Computed values

r2SCAN+rVV10 run on Na2BeF4 (Pnma) finished: conventional cell volume (Z = 4) = 320.9 Å³
r2SCAN run on Sn2PbTe3 (C2/c) finished: conventional cell volume (Z = 4) = 796.1 Å³
r2SCAN+D3(BJ) run on Hf3Zr2SSe9 (Cm) finished: conventional cell volume (30 atoms) = 752.8 Å³
HSE06 run on beta-NaFeO2-type lithium indium selenide finished: conventional cell volume = 422.7 Å³, number of atoms in the cell = 16
PBE run on Sr2NbPbO6 (P4/mmm) finished: conventional cell volume = 151.8 Å³, number of atoms in the cell = 10
r2SCAN+rVV10 run on InSn2S4 (P21/m) finished: conventional cell volume = 634.2 Å³, number of atoms in the cell = 28
TM run on zinc telluride (ZnTe) (R3m) finished: conventional cell volume (hexagonal axes, Z = 9) = 501.1 Å³, volume per atom = 27.84 Å³
r2SCAN run on Y6AuIn5 (Cmmm) finished: conventional cell volume (Z = 2) = 623.8 Å³
PBE run on Li6BeSi2 (P3m1) finished: conventional cell volume = 119.8 Å³, number of formula units Z = 1, volume per atom = 13.31 Å³
MACE-MPA-0 (machine-learned potential) run on Fe3NiB4 (Pmn21) finished: conventional cell volume = 125.5 Å³, number of formula units Z = 2, volume per atom = 7.842 Å³
MACE-MPA-0 (machine-learned potential) run on CuAu-I ordered InGaAs2 (P-4m2) finished: conventional cell volume = 107.1 Å³, number of formula units Z = 1
PBEsol run on K2Tl2Se3S (Fmm2) finished: conventional cell volume = 887.0 Å³, number of formula units Z = 4, volume per atom = 27.72 Å³
PBEsol run on ZnIrF6 (R-3) finished: conventional cell volume (hexagonal axes) = 301.8 Å³, number of atoms in the cell = 24
r2SCAN run on LuPd2 (I4/mmm) finished: conventional cell volume = 108.4 Å³, number of atoms in the cell = 6
HSE06 run on Fr6Rb2Cu5Ag3 (Fmmm) finished: conventional cell volume (Z = 4) = 2885 Å³
LDA run on Sr3W2O9 (R-3c) finished: conventional cell volume (hexagonal axes, Z = 6) = 1055 Å³